Simulation summary

Within r²SCAN+rVV10, Cs3Ce2DyS6 (cesium cerium dysprosium sulfide) in C2/m (remark: 4f levels left out) is found to have an E_hull of 7 meV atom⁻¹, a mass per unit volume of 4.69 g cm⁻³ and a M_tot (excl. Dy 4f) of 2 μB per formula unit.